Computed values

Compound & Symmetry & Method & Electrical resistivity due to phonon scattering at room temperature along the least resistive direction [micro-ohm cm] & Ratio of the largest to the smallest principal resistivity & Phonon contribution to the resistivity at 77 K (Ziman formula, r2SCAN meta-GGA) [micro-ohm cm] & r2SCAN relative temperature coefficient of the electron-phonon resistivity, d(ln ρ)/dT, at room temperature [% per K] & Drude momentum relaxation time at room temperature calculated with r²SCAN [fs] & r2SCAN plasma frequency [eV] \\
\hline
MgN5Ti4 & C2/m & DFT (r2SCAN) & 32.79 & 1.35 & 2.93 & 0.442 & 5.8 & 4.68 \\